Calculated properties

- scandium dioxide (C2/m), F incorporated on the O sublattice (FO), Wyckoff 4i, x = 0.14, y = 0, z = 0.85, at equilibrium with the decomposition phases: r2SCAN with HSE06 band edges (remark: further charges may be stable) formation energy with Fermi level at valence band top (charge +1) -0.79 eV
- stannite CuZn2InSe4, N incorporated on the Se sublattice (NSe), optimal growth conditions for forming the defect: r2SCAN with HSE06 band edges formation energy with Fermi level at valence band top (charge 0) 3.27 eV, formation energy with Fermi level at valence band top (charge -1) 3.33 eV